Computed values

| formula | symmetry | system | functional | result | experiment |
|---|---|---|---|---|---|
| monoclinic Ga4PAs2Sb | No. 6 | - | GGA-PBE | d_min(As–first shell) 2.468 Å; largest As–ligand distance in the first coordination shell 2.527 Å | - |
| Rb2ZrAs2 | I-42d | - | r2SCAN, of the electrons alone, at long wavelengths | birefringence Δn 0.159; refractive index 2.798 | - |
| monoclinic H3P2O2Cl3 | No. 8 | - | r2SCAN+D4 | ΔHf -0.94 eV/atom | - |
| In3Ga2P3As2 | Cm | S substituting for P (site 3 of 3), 1 in 9 | LDA | theoretical HOMO-LUMO energy gap ΔEHL 0.000 eV | - |
| rhombohedral RhTi4N3 | No. 166 | - | r²SCAN | ΔHf -1.62 eV/atom | - |
| La2C2S | C2/m | - | GGA-PBEsol | V/N 19.7 Å3/atom | - |
| Ge with 35% Si, doped with 10^20.12 cm⁻³ Ga and 10^20 cm⁻³ Sn, grown at 750 °C with 10^0 bar of hydrogen | - | - | r2SCAN | log₁₀(p/cm⁻³) 20.12; decimal logarithm of the compensation charge density in cm⁻³ 12.74; dopant supersaturation -0.140 eV | - |
| TaAs | I41md | - | GGA-PBEsol | Hill-averaged shear modulus GH 100.4 GPa; VRH Young's modulus 256.4 GPa; c11 309.7 GPa; c12 167.4 GPa; c13 132.3 GPa; c33 255.4 GPa | - |
| AlB2-type hafnium diboride | No. 191 | - | GGA-PBEsol | 300 K lattice-scattering resistivity in the basal plane 4.405 micro-ohm cm; λ 0.122; electronic mean free path at room temperature 49.12 nm | resistivity 10 μΩ cm |
| tetragonal Fe5Be2P | No. 140 | double counting: fixed, kelvin: 1200 | PBEsol+DMFT at 1200 K with a fixed double counting, paramagnetic | DMFT gap in the paramagnetic phase 0.0 eV; DMFT mass renormalization 2.3; DMFT electronic specific heat coefficient per formula unit 101.2 mJ/(mol K²); largest PM-state long-lived site magnetic moment along one axis calculated with DMFT 1.5 μ_B; largest equal-time local moment along one axis in DMFT 2.09 μ_B | - |
| orthorhombic ScCl2F | No. 71 | - | r2SCAN+rVV10 | density 2.60 g/cm³; energy relative to competing phases -1 meV/atom; cohesive energy Ec 5.03 eV/atom | - |
| cubic CaGa7 | No. 225 | - | GGA-PBEsol | net spin moment 0.00 μB/atom | - |